formula; symmetry; method; unit cell volume (hexagonal axes) [Å³]; number of atoms in the cell
Mg2Hg5Se2Te5; R3m; PBEsol; 1354; 42